At the r²SCAN+rVV10 level, TlAgZrSe3 (space group P21/m) shows an energy above the convex hull of 0.0 meV atom⁻¹, an E_coh of 4.23 eV per atom, a volumetric mass density of 7.03 g cm⁻³ and an energy of formation including the spin-orbit interaction of -0.938 eV per atom.

At the r2SCAN meta-GGA level, SnRhLa₄ (space group C2/c) shows a width of the energy range where the principal components of Re ε differ in sign of 0.00 eV and a ⟨ε_2^inter⟩ (800–2500 nm) of 37.

According to r²SCAN+rVV10, Cd₅Se₄S (space group P3m1) has a mean atoms-in-molecules (AIM) basin volume for Cd of 21.8 Å3, a mean atoms-in-molecules (AIM) basin volume for Se of 34.3 Å3 and a mean atoms-in-molecules (AIM) basin volume for S of 31.0 Å3.

At the PET-MAD-S 1.6 (machine-learned potential) level, Zr2N2Te (space group P63/mmc) shows a lowest q = 0 optical phonon frequency ν_opt (minus sign if imaginary) of 62.96 1/cm.

At the MS2 level, Ba4Ge3S9Cl2 (space group P63) shows a theoretical band-gap energy of 3.24 eV. In the lab, Ba4Ge3S9Cl2 (P63) shows a band gap of 2.91 eV (hexagonal).

At the r²SCAN+rVV10 level, MoV₂Se₆ (space group C2/m) shows an atomic volume of 20.6 Å^3/atom.

At the r2SCAN meta-GGA level, Y3Pd2Al9 (space group Immm) shows a palladium electric field gradient (V_zz) of -3.30 ×10²¹ V/m², a quadrupole asymmetry parameter for palladium of 0.62, a modulus of the palladium nuclear quadrupole coupling e²Qq/h of 52.7 MHz and a max. NQR freq. (Pd) of 14.8 MHz.

According to r²SCAN+U shifted to the HSE06 gap, LiMnSO₅H (space group P2₁/c) has a refractive index n for 589 nm light polarised at 15° to the c axis of 1.63, a n (E ∥ b, λ = 589 nm) of 1.65 and a refractive index n at 35° from [100] (λ = 589 nm) of 1.65.